Computed values

Calculations on Ti₄Au₈N₃ [P3̄m1, #164] with r2SCAN yield a volume of the conventional unit cell of 214.9 Å³ and a number of formula units Z of 1.
With r2SCAN, we obtain for MgZr [Pm3̄m, #221] a volume of the conventional unit cell of 43.60 Å³, a number of formula units Z of 1 and a volume per atom of 21.80 Å³.